Calculated properties

formula  space group  system  functional  remark  result
melt-quenched amorphous Si0.65Y0.25La0.1O0.99N0.56  -  -  r²SCAN  a learned potential made the glass  formation energy per atom -2.504 eV/atom
HgCd2S3  Cc  Li-on-Cd substitution  r²SCAN+rVV10, against HSE06's band edges  -  donor level below the CBM 1.19 eV; E_A − E_V 0.33 eV; energy separation between the deepest defect level and the nearest band edge 0.33 eV
Ba3Lu4O9  R-3  -  r²SCAN  -  orientationally averaged effective hole mass (harmonic average) 1.484 m_e
Sr2GdBiO6  P2_1/c  -  r²SCAN shifted to the HSE06 gap  -  direct absorption onset at α = 1 μm⁻¹ 4.02 eV; computed absorption onset relative to the band gap 0.43 eV; direct absorption onset at α = 10 μm⁻¹ 4.25 eV; direct-transition absorption coefficient α(589 nm) 0.00 per μm; ideal PCE at 0.5 μm absorber thickness (direct transitions only) 0.0 %
chalcopyrite-type ZnGeP2  -  -  r²SCAN  signs depend on the cell's orientation  d14 (SHG) 83.1 pm/V
C6H16N2O6P2Pb  C2/c  -  r²SCAN shifted to the HSE06 gap+SOC  -  refractive index at 589 nm nearly normal to the ab plane 1.71; refractive index n_b at 589 nm 1.74; refractive index n at 4° from [100] (λ = 589 nm) 1.75
HfSn2SiO8  I-4m2  Al-on-Si substitution, substitution level 1/4  r²SCAN+D3(BJ)-ATM  -  ΔE_sub 2.68 eV
Ga4PN2Sb  I-4  -  MACE-MPA-0 (machine-learned potential)  -  elastic stiffness constant C44 41.50 GPa; highest zone-center phonon frequency of the computed cell 364.9 1/cm; VRH Poisson's ratio 0.295; H_V (empirical estimate) 4.685 GPa; aggregate compressional wave velocity V_P 4.430 km s⁻¹; transverse sound velocity v_t of the polycrystalline aggregate 2.390 km s⁻¹